{"compound": "Ir2PtCu", "space_group": "No. 123", "method": "r2SCAN+rVV10", "unit cell volume (Z = 1) [Å³]": 54.85}
{"compound": "MgTi4MnBi2", "space_group": "I4/mcm", "method": "r2SCAN", "unit cell volume (Z = 4) [Å³]": 616.6}
{"compound": "BAl4P4As", "space_group": "No. 160", "method": "r2SCAN", "unit cell volume (hexagonal axes, 30 atoms) [Å³]": 577.5}
{"compound": "Cu3HgAl8", "space_group": "No. 221", "method": "PBEsol", "unit cell volume (Z = 1) [Å³]": 200.0}
{"compound": "ZrMn2", "space_group": "No. 194", "method": "r2SCAN", "unit cell volume [Å³]": 199.4, "number of formula units Z": 4}
{"compound": "Cs2NaInH6", "space_group": "No. 225", "method": "PBEsol", "unit cell volume (40 atoms) [Å³]": 665.6}
{"compound": "CoAlSi", "space_group": "No. 11", "method": "MACE-MPA-0 (machine-learned potential)", "unit cell volume (6 atoms) [Å³]": 81.98}
{"compound": "HfNbN2", "space_group": "R-3m", "method": "PET-OMAD-S (machine-learned potential)", "unit cell volume (hexagonal axes) [Å³]": 131.1, "number of formula units Z": 3, "volume per atom [Å³]": 10.92}
{"compound": "ScBi2S4Br", "space_group": "No. 12", "method": "r2SCAN", "unit cell volume [Å³]": 402.5, "number of atoms in the cell": 16}
{"compound": "cubic BAs", "space_group": "F-43m", "method": "PBEsol", "unit cell volume (8 atoms) [Å³]": 109.1}
{"compound": "Sr2CuNpO6", "space_group": "C2/m", "method": "r2SCAN+U", "unit cell volume (20 atoms) [Å³]": 276.2}
{"compound": "NaLiNb2O6", "space_group": "No. 146", "method": "r2SCAN", "unit cell volume (hexagonal axes, 30 atoms) [Å³]": 340.9, "volume per atom [Å³]": 11.36}
{"compound": "Ti2Ru", "space_group": "P-3m1", "method": "r2SCAN", "unit cell volume [Å³]": 91.30, "number of formula units Z": 2}
{"compound": "alpha-lithium aluminate", "method": "PBEsol", "unit cell volume (hexagonal axes) [Å³]": 96.77, "number of atoms in the cell": 12}
{"compound": "Pb7GeTe8", "space_group": "No. 225", "method": "r2SCAN+rVV10", "unit cell volume (64 atoms) [Å³]": 2126, "volume per atom [Å³]": 33.22}
{"compound": "CuZn7", "space_group": "No. 187", "method": "r2SCAN", "unit cell volume [Å³]": 108.5, "number of formula units Z": 1, "volume per atom [Å³]": 13.56}
{"compound": "Cs5GdO4", "space_group": "No. 8", "method": "PBE", "unit cell volume [Å³]": 605.4, "number of formula units Z": 2}
{"compound": "MoCoCu2", "space_group": "P4/mmm", "method": "r2SCAN", "remark": "doubtful: it relaxed to a cell whose proportions differ from the given one's by over 8%", "unit cell volume (4 atoms) [Å³]": 50.66}
{"compound": "TaW3Ru2", "space_group": "No. 35", "method": "LDA", "unit cell volume [Å³]": 180.4, "number of formula units Z": 2}
{"compound": "CrRu2Zn", "space_group": "No. 123", "method": "PBEsol", "unit cell volume (4 atoms) [Å³]": 51.17}
{"compound": "Mg3ZnO2S2", "space_group": "No. 5", "method": "PBEsol", "unit cell volume [Å³]": 256.0, "number of atoms in the cell": 16}
{"compound": "Pd5PtGe3", "space_group": "No. 38", "method": "PBE", "unit cell volume (18 atoms) [Å³]": 279.4}
{"compound": "Sn3S3Se2Te", "space_group": "No. 156", "method": "rev-vdW-DF2", "unit cell volume (Z = 1) [Å³]": 228.9}
{"compound": "Ge5SSe2Te2", "space_group": "No. 160", "method": "r2SCAN", "unit cell volume (hexagonal axes) [Å³]": 744.8, "number of formula units Z": 3}
{"compound": "Li2Mg2PN", "space_group": "No. 166", "method": "r2SCAN+rVV10", "unit cell volume (hexagonal axes) [Å³]": 256.0, "number of formula units Z": 3}
{"compound": "PbGeP2", "space_group": "No. 122", "method": "r2SCAN", "unit cell volume [Å³]": 383.2, "number of atoms in the cell": 16}
{"compound": "KHf3O2", "space_group": "No. 71", "method": "SevenNet-0 (machine-learned potential)", "remark": "doubtful: it relaxed to a cell whose proportions differ from the given one's by over 8%", "unit cell volume (24 atoms) [Å³]": 393.1}
{"compound": "PZT 50/50 (Pb2ZrTiO6)", "space_group": "No. 160", "method": "SevenNet-l3i5 (machine-learned potential)", "unit cell volume (hexagonal axes) [Å³]": 420.0, "number of atoms in the cell": 30, "volume per atom [Å³]": 14.00}
{"compound": "antimony trifluoride (SbF3)", "space_group": "No. 40", "method": "PET-OMat-S+D3(BJ) (machine-learned potential)", "unit cell volume (16 atoms) [Å³]": 257.8, "volume per atom [Å³]": 16.11}
{"compound": "InGaAl2O6", "space_group": "No. 146", "method": "MACE-MPA-0 (machine-learned potential)", "unit cell volume (hexagonal axes) [Å³]": 301.5, "number of atoms in the cell": 30}
{"compound": "YAl3N4", "space_group": "Cm", "method": "r2SCAN", "unit cell volume (Z = 2) [Å³]": 195.7}
{"compound": "Pb3S2Se", "space_group": "No. 164", "method": "PET-MAD-S 1.6 (machine-learned potential)", "unit cell volume [Å³]": 166.0, "number of formula units Z": 1}